DFT results

Compound & Symmetry & System & Theory & Remark & Result \\
\hline
BiSb3Te6 & P21/m & - & r²SCAN+rVV10 & - & density of states effective mass for electrons 0.70 m₀; effective conduction band density of states (300 K) 1.5e+19 per cm³; energy offset of the second conduction band from the first 0.10 eV; hole mass 0.42 m₀; mdh* 0.85 m₀; effective valence band density of states (300 K) 2e+19 per cm³ \\
pseudo-hollandite TlCr5S8 & - & neutral V_Cr (site 2 of 3), supercell size: 28 atoms & HSEsol & not the ground state; doubtful: a reported test of magnetic order or of stability may not show what is said of it & net spin magnetisation per cell 24 Bohr magnetons; maximum atom-resolved spin moment 2.969 Bohr magnetons \\
amorphous SiO2/largely crystalline HfO2 with an oxide layer of 75% Al and 25% Ce & - & - & r²SCAN & a learned potential made the glass & shift in threshold voltage -0.021 V; change in thickness on adding the layer 2.214 Å; energy difference ΔE per cation relative to the parent oxide crystal 0.453 eV \\
Ir1 Mo1 Ta2 & P4/mmm, #123 & - & r²SCAN & - & Ta 5d orbital occupancy per atom 3.8; occupied Ta 5d band centre relative to EF -3.31 eV; Mo 4d orbital occupancy per atom 5.4; occupied Mo 4d band centre relative to EF -2.66 eV; Ir 5d orbital occupancy per atom 7.8; occupied Ir 5d band centre relative to EF -4.14 eV \\
Co2 S2 Sc7 & Imm2, #44 & - & PET-OMat-S (machine-learned potential) & - & formation energy per atom -0.84 eV/atom \\
Ge4 Ni4 Sc3(121) slab & Immm, #71 & outermost layer Ni, subsurface Ge & r²SCAN & - & specific surface energy 1.46 J/m^2 \\
melilite-type Er2Be2GeO7 & - & - & r²SCAN & - & Fröhlich coupling constant α for electrons 2.11; e⁻ polaron binding energy 141 meV; m*_pol (electron) 0.72 m₀; average ħω_LO 65 meV \\
Li1 Np1 O8 Sb2 & Cmmm, #65 & - & HSE06 & - & theoretical lowest direct bandgap 3.25 eV \\